First-principles data

We ran r²SCAN+rVV10 on C18H12N2O4 [C2/c] and found that its energy above hull (E$_{hull}$) is 405 meV/atom, its crystal binding energy relative to isolated atoms is 5.23 eV/atom and its calculated density is 1.48 g/cm³.
When Hg$_3$MnBr$_8$ [R$\bar{3}$m] is calculated with r²SCAN+U+rVV10, the energy above hull (E$_{hull}$) is 20 meV/atom, the calculated density is 6.20 g/cm³ and the formation energy with SOC is -0.693 eV/atom.